First-principles data

Task: estimate the HSE06 result for As1 Rb1 Zn1 [P63/mmc, no. 194].
Answer: volume of the conventional unit cell (6 atoms) 174.1 Å³

Q: What does r2SCAN+rVV10 give for K2 N4 Zn1 [Pbam, no. 55]?
A: The volume of the conventional unit cell (56 atoms) is 1032 Å³ and the volume per atom is 18.43 Å³.

Task: estimate the PET-MAD-S 1.6 (machine-learned potential) result for Al1 La2 Si1 [P21/m, no. 11].
Answer: volume of the conventional unit cell (Z = 2) 219.9 Å³

Q: What does MACE-MPA-0 (machine-learned potential) give for C2 Ge2 Pb3 Sn1 [Pmm2, no. 25]?
A: The volume of the conventional unit cell is 194.0 Å³, the number of formula units Z is 1 and the volume per atom is 24.25 Å³.

Q: What does r2SCAN give for Ti2NbC2 [C2/c]?
A: The volume of the conventional unit cell (Z = 4) is 250.8 Å³.

Q: What does PET-OMat-S (machine-learned potential) give for Fe1 Ge2 Pr1 [Cmcm, no. 63]?
A: The volume of the conventional unit cell (Z = 4) is 308.6 Å³.

Task: estimate the rVV10 result for C12H10CuN12 [P-1, no. 2].
Answer: volume of the conventional unit cell (35 atoms) 368.0 Å³

Task: estimate the r2SCAN+U result for Co2 Mg1 O8 V2 [C2/m, no. 12].
Answer: volume of the conventional unit cell 286.0 Å³, number of formula units Z 2 and volume per atom 11.00 Å³

Task: estimate the MACE-MPA-0 (machine-learned potential) result for Cu1 Hf1 Zr1 [P4/nmm, no. 129].
Answer: volume of the conventional unit cell 115.2 Å³ and number of formula units Z 2

Q: What does rigid-ion Morse (force field) give for Ca1 O8 Sn1 Sr1 Ti2 [Cm, no. 8]?
A: The volume of the conventional unit cell is 357.2 Å³ and the number of atoms in the cell is 26.

Task: estimate the MACE-MPA-0 (machine-learned potential) result for B2 Ga1 In4 Sb7 [Imm2, no. 44].
Answer: volume of the conventional unit cell (28 atoms) 824.1 Å³

Q: What does r2SCAN+rVV10 give for Pb1 S4 Yb2 [Pnma, no. 62]?
A: The volume of the conventional unit cell is 678.4 Å³ and the number of formula units Z is 4.

Q: What does r2SCAN+rVV10 give for Al2 Be1 Se4 [Fd-3m, no. 227]?
A: The volume of the conventional unit cell is 1086 Å³, the number of atoms in the cell is 56 and the volume per atom is 19.39 Å³.

Q: What does r2SCAN give for Cu2 Hf5 S12 [R-3m, no. 166]?
A: The volume of the conventional unit cell (hexagonal axes) is 1277 Å³ and the number of formula units Z is 3.

Q: What does r2SCAN give for ordered La4AlSbSe0.5S1.5 [C2/m, no. 12]?
A: The volume of the conventional unit cell (32 atoms) is 968.3 Å³.

Q: What does r2SCAN give for Al1 Cu1 Mg3 Rh1 Y3 [P-6, no. 174]?
A: The volume of the conventional unit cell is 198.2 Å³, the number of formula units Z is 1 and the volume per atom is 22.02 Å³.

Q: What does r2SCAN give for Al2 C1 N1 Ti4 [P-3m1, no. 164]?
A: The volume of the conventional unit cell (Z = 1) is 107.8 Å³ and the volume per atom is 13.48 Å³.

Task: estimate the vdW-DF-C09 result for Pt2Mo-type MoNi2 [Immm].
Answer: volume of the conventional unit cell (6 atoms) 71.78 Å³ and volume per atom 11.96 Å³

Task: estimate the r2SCAN+rVV10 result for Ac2 C2 N1 [C2/m, no. 12].
Answer: volume of the conventional unit cell 197.1 Å³, number of formula units Z 2 and volume per atom 19.71 Å³

Task: estimate the PBEsol result for Ga2Al4As5P [P3m1].
Answer: volume of the conventional unit cell 269.0 Å³ and number of atoms in the cell 12

Q: What does LDA give for hcp Co [P63/mmc, no. 194]?
A: The volume of the conventional unit cell is 19.99 Å³ and the number of atoms in the cell is 2.

Q: What does r2SCAN give for PrPdCd [P-62m]?
A: The volume of the conventional unit cell (Z = 3) is 209.4 Å³.

Q: What does HSE06 give for chalcopyrite CuGaS2?
A: The volume of the conventional unit cell is 303.2 Å³ and the number of atoms in the cell is 16.

Task: estimate the PET-MAD-S 1.6 (machine-learned potential) result for WC-type TaN.
Answer: volume of the conventional unit cell (2 atoms) 21.47 Å³

Q: What does MACE-MPA-0 (machine-learned potential) give for Li1 Nb1 O8 Ta2 [C2, no. 5]?
A: The volume of the conventional unit cell (48 atoms) is 573.3 Å³.

Task: estimate the PBE+D3 result for Cd1 Na2 S4 Sn1 [C2, no. 5].
Answer: volume of the conventional unit cell 412.3 Å³ and number of atoms in the cell 16

Q: What does PBEsol give for Bi2SeO6 [Ccce]?
A: The volume of the conventional unit cell (36 atoms) is 497.2 Å³.

Task: estimate the HSE06 result for LaPdZnGe2 [I-4m2].
Answer: volume of the conventional unit cell (Z = 2) 193.3 Å³ and volume per atom 19.33 Å³

Q: What does LDA give for Mg7 Pb1 Se6 Te2 [Amm2, no. 38]?
A: The volume of the conventional unit cell (32 atoms) is 921.2 Å³.

Task: estimate the PBEsol result for Y4Sb3Se [Pmm2].
Answer: volume of the conventional unit cell (8 atoms) 225.5 Å³ and volume per atom 28.19 Å³

Q: What does r2SCAN give for Co4 Ir1 Pd4 [Cmcm, no. 63]?
A: The volume of the conventional unit cell is 479.2 Å³ and the number of formula units Z is 4.

Q: What does AM05 give for S2 Sc1 Zn1 [R-3m, no. 166]?
A: The volume of the conventional unit cell (hexagonal axes) is 203.7 Å³ and the number of formula units Z is 3.